1. GaAlB2P4 (space group Amm2), -3% biaxial strain in the (001) plane: DFT (r2SCAN) softest optical mode frequency at q = 0 (negative if unstable) 106.2 cm^-1
2. orthorhombic ScNi$_{4}$Al (space group Cmmm): BEEF-vdW softest optical mode frequency at q = 0 (negative if unstable) 76.50 cm^-1
3. rhombohedral Lu$_{2}$AsBi (space group R$\bar{3}$m), under biaxial strain of -1.2% in the (0001) plane: HISS softest optical mode frequency at q = 0 (negative if unstable) 86.67 cm^-1
4. Pb2MgI6 (space group P-31m): rVV10 softest optical mode frequency at q = 0 (negative if unstable) 14.27 cm^-1
5. rhombohedral LuAuSSe (space group R$\bar{3}$m): DFT (r2SCAN) softest optical mode frequency at q = 0 (negative if unstable) -82.39 cm^-1, average ε$_{∞}$ 9.409, long-wavelength index of refraction (isotropic average) 3.067
6. monoclinic Ge$_{2}$TeSe$_{4}$S$_{2}$ (space group C2): rVV10 softest optical mode frequency at q = 0 (negative if unstable) 56.74 cm^-1
7. rhombohedral MoAu$_{4}$ (space group R$\bar{3}$m): EAM (force field) softest optical mode frequency at q = 0 (negative if unstable) 29.90 cm^-1
8. monoclinic Hg$_{3}$TeS$_{2}$ (space group C2), with the lattice vectors of Cd$_{3}$TeS$_{2}$: DFT (PBEsol) softest optical mode frequency at q = 0 (negative if unstable) 24.83 cm^-1